HSE06 run on tetragonal Sr2TaMoO6 (space group I4/m, tetragonal) finished: theoretical smallest direct gap = 2.37 eV
r2SCAN+rVV10 run on monoclinic Ni2MoS5 (space group Pm, monoclinic) finished: theoretical smallest direct gap = 0.63 eV
HSE06+D3 run on WO(PO4)F (space group Cmcm) finished: theoretical smallest direct gap = 4.83 eV, theoretical E_gap with SO coupling = 4.58 eV, mass per unit volume = 4.11 g/cm3, formation energy with respect to competing phases = 54 meV per atom
r2SCAN run on triclinic K2Cu3Ge5O14 (space group P-1, triclinic) finished: theoretical smallest direct gap = 1.63 eV
HSE06 run on As2TeS2 (space group Pnn2) finished: theoretical smallest direct gap = 1.87 eV
HSE06 run on monoclinic Sr4AlNbO8 (space group P21/c, monoclinic) finished: theoretical smallest direct gap = 4.61 eV, theoretical E_gap with SO coupling = 4.61 eV
HSE06 run on rhombohedral ScInSeS (space group R3m, rhombohedral) finished: theoretical smallest direct gap = 2.27 eV, theoretical E_gap with SO coupling = 0.89 eV
HSE06 run on monoclinic CdGaSbO5 (space group C2/c, monoclinic) finished: theoretical smallest direct gap = 3.35 eV, theoretical E_gap with SO coupling = 3.35 eV, theoretical lowest direct bandgap including spin-orbit interaction = 3.35 eV
HSE06 run on Bi3InTe6 (space group R3m) finished: theoretical smallest direct gap = 0.96 eV, theoretical E_gap with SO coupling = 0.05 eV
r2SCAN+U run on monoclinic Ti2O3 (titanium(III) oxide) (space group Cc, monoclinic) finished: theoretical smallest direct gap = 1.16 eV
HSE06 run on orthorhombic PmYbS3 (space group Cmcm, orthorhombic) (remark: 4f levels left out) finished: theoretical smallest direct gap = 1.77 eV
r2SCANh run on monoclinic CrF2 (chromium(II) fluoride) (space group P21/c, monoclinic) finished: theoretical smallest direct gap = 3.21 eV